| crystal | symmetry | theory | result |
|---|---|---|---|
| AlGaSe₂ | P6̄m2, #187 | PBEsol+D3(BJ) | volume of the unit cell 186.1 Å³; number of formula units Z 2 |
| Na₂KSb | R3m, #160 | WC | unit cell volume (hexagonal axes, 12 atoms) 431.2 Å³ |
| AlV₂ | P4₂/mnm, #136 | DFT (PBE) | volume of the unit cell 419.5 Å³; number of atoms in the cell 30 |
| ZnNaAsO₄ | I4̄, #82 | DFT (r2SCAN) | unit-cell volume 200.0 Å³; number of atoms in the cell 14; volume per atom 14.28 Å³ |